Calculated properties

- Ga$_2$Mo$_3$TiC$_2$ (No. 156): DFT-r2SCAN bulk modulus B 193 GPa
- SnAs$_2$Te$_4$ (No. 63): DFT-HSE06 calculated band gap 0.13 eV
- ZrAl$_3$(001) on body-centered cubic W(100): r2SCAN+rVV10 work of separation 4.56 J m-2, d$_{min}$ (film–substrate) 2.49 Å, ΔΦ (film relative to the substrate) -0.242 eV
- Ir$_2$B (No. 43): DFT-r2SCAN crystal density 17.9 g cm⁻³
- C6H10CdCl4N2 (P21/c), electrons: r2SCAN with spin–orbit coupling Seebeck coefficient at room temperature and a carrier concentration of 1e+18 cm⁻³ -524 μV/K, Seebeck coefficient at room temperature and a carrier concentration of 1e+19 cm⁻³ -327 μV/K, Seebeck coefficient at room temperature and a carrier concentration of 1e+20 cm⁻³ -144 μV/K
- α-ZrI2 (P21/m), interstitial H: DFT-HSE06 (+1/0) level relative to the valence band maximum 0.30 eV, (+1/0) level's depth below the conduction band minimum 0.36 eV
- α-aluminum oxide (No. 167), Mg incorporated on the Al sublattice (Mg$_{\mathrm{Al}}$), at the chemical potential limit most favorable to the defect: r2SCAN with HSE06 band edges (remark: further charges may be stable) defect formation energy ΔH$_D$,q (q = +1, E$_F$ = E$_V$) 2.58 eV, defect formation energy ΔH$_D$,q (q = 0, E$_F$ = E$_V$) 2.05 eV, defect formation energy ΔH$_D$,q (q = -1, E$_F$ = E$_V$) 3.65 eV
- SnAl$_4$Au$_3$La$_2$ (No. 115): DFT-r2SCAN La 5d PDOS at E$_F$ (states/eV/La atom) 0.62, La 4f PDOS at E$_F$ (states/eV/La atom) 0.079, Au 5d PDOS at E$_F$ (states/eV/Au atom) 0.071, Al 3p PDOS at E$_F$ (states/eV/Al atom) 0.27, Sn 5s PDOS at E$_F$ (states/eV/Sn atom) 0.030, Sn 5p PDOS at E$_F$ (states/eV/Sn atom) 0.18
- Tl$_2$SeS (No. 69): r2SCAN+rVV10 effective mass of electrons 0.28 mₑ
- CoKAsO$_4$ (No. 148): r2SCAN+U shifted to the HSE06 gap long-wavelength refractive index 1.71, optical dielectric constant 2.91, n(589 nm) 1.73, long-wavelength birefringence 0.017, birefringence Δn at 589 nm 0.021, constringence 38
- Sr$_4$As$_2$Te (No. 122): r2SCAN+rVV10 magnetic moment 0.00 μ_B/atom
- Ti$_4$ZrSr$_5$O$_{15}$ (No. 166): DFT-r2SCAN E above hull 15 meV atom⁻¹, cohesive energy 6.51 eV/atom, crystal density 5.16 g cm⁻³